Simulation summary

orthorhombic BaSrMg in Pnma
functional: DFT-r2SCAN
plasma frequency: 2.51 eV
root-mean-square Fermi velocity: 3.66 ×10⁵ m/s
ρλ: 30.6 ×10⁻¹⁶ Ω m²
plasma frequency along the direction where it is lowest: 2.00 eV
ħω_p (max): 2.77 eV
resistivity–mean free path product along the best axis: 26.1 ×10⁻¹⁶ Ω m²

orthorhombic Sc6Co2Sn in Immm
functional: DFT-r2SCAN
plasma frequency: 1.40 eV
root-mean-square Fermi velocity: 1.69 ×10⁵ m/s
ρλ: 47.1 ×10⁻¹⁶ Ω m²
plasma frequency along the direction where it is lowest: 1.11 eV
ħω_p (max): 1.55 eV
resistivity–mean free path product along the best axis: 38.0 ×10⁻¹⁶ Ω m²

cubic PdGaSb in F-43m
functional: DFT-r2SCAN
plasma frequency: 6.27 eV
root-mean-square Fermi velocity: 9.77 ×10⁵ m/s
ρλ: 12.5 ×10⁻¹⁶ Ω m²

tetragonal Sc5AgIn4 in P4/mmm
functional: DFT-r2SCAN
plasma frequency: 3.23 eV
root-mean-square Fermi velocity: 3.76 ×10⁵ m/s
ρλ: 20.1 ×10⁻¹⁶ Ω m²
plasma frequency along the direction where it is lowest: 2.79 eV
ħω_p (max): 3.43 eV
resistivity–mean free path product along the best axis: 19.0 ×10⁻¹⁶ Ω m²

tetragonal In2Ga2Ge in P4/mbm
functional: DFT-r2SCAN
plasma frequency: 6.76 eV
root-mean-square Fermi velocity: 10.1 ×10⁵ m/s
ρλ: 11.9 ×10⁻¹⁶ Ω m²
plasma frequency along the direction where it is lowest: 6.18 eV
ħω_p (max): 7.03 eV
resistivity–mean free path product along the best axis: 11.1 ×10⁻¹⁶ Ω m²

orthorhombic LaZn7Al5 in Imm2
functional: DFT-r2SCAN
plasma frequency: 5.56 eV
root-mean-square Fermi velocity: 7.67 ×10⁵ m/s
ρλ: 13.1 ×10⁻¹⁶ Ω m²
plasma frequency along the direction where it is lowest: 4.94 eV
ħω_p (max): 6.20 eV
resistivity–mean free path product along the best axis: 11.2 ×10⁻¹⁶ Ω m²

hexagonal ordered Zr0.5Ti0.5Rh3 in P63/mmc
functional: DFT-r2SCAN
plasma frequency: 4.57 eV
root-mean-square Fermi velocity: 3.43 ×10⁵ m/s
ρλ: 8.82 ×10⁻¹⁶ Ω m²
plasma frequency along the direction where it is lowest: 4.42 eV
ħω_p (max): 4.86 eV
resistivity–mean free path product along the best axis: 7.21 ×10⁻¹⁶ Ω m²

CaIrGa3Al in Pmma
functional: DFT-r2SCAN
plasma frequency: 3.80 eV
root-mean-square Fermi velocity: 7.05 ×10⁵ m/s
ρλ: 25.6 ×10⁻¹⁶ Ω m²
plasma frequency along the direction where it is lowest: 3.07 eV
ħω_p (max): 4.67 eV
resistivity–mean free path product along the best axis: 17.7 ×10⁻¹⁶ Ω m²

Ta2MoAu in P4/mmm
functional: DFT-r2SCAN
plasma frequency: 4.74 eV
root-mean-square Fermi velocity: 4.58 ×10⁵ m/s
ρλ: 10.5 ×10⁻¹⁶ Ω m²
plasma frequency along the direction where it is lowest: 4.71 eV
ħω_p (max): 4.80 eV
resistivity–mean free path product along the best axis: 10.4 ×10⁻¹⁶ Ω m²

orthorhombic Ba3Mg4Si4 in Immm
functional: DFT-r2SCAN
plasma frequency: 0.98 eV
root-mean-square Fermi velocity: 3.90 ×10⁵ m/s
ρλ: 212 ×10⁻¹⁶ Ω m²
plasma frequency along the direction where it is lowest: 0.56 eV
ħω_p (max): 1.41 eV
resistivity–mean free path product along the best axis: 112 ×10⁻¹⁶ Ω m²

hexagonal Ta2Cr3Si in P63/mmc
functional: DFT-r2SCAN
plasma frequency: 2.54 eV
root-mean-square Fermi velocity: 3.32 ×10⁵ m/s
ρλ: 26.6 ×10⁻¹⁶ Ω m²
plasma frequency along the direction where it is lowest: 2.52 eV
ħω_p (max): 2.57 eV
resistivity–mean free path product along the best axis: 24.3 ×10⁻¹⁶ Ω m²

hexagonal YZn5 in P63/mmc
functional: DFT-r2SCAN
plasma frequency: 2.95 eV
root-mean-square Fermi velocity: 4.78 ×10⁵ m/s
ρλ: 29.3 ×10⁻¹⁶ Ω m²
plasma frequency along the direction where it is lowest: 2.94 eV
ħω_p (max): 2.95 eV
resistivity–mean free path product along the best axis: 28.9 ×10⁻¹⁶ Ω m²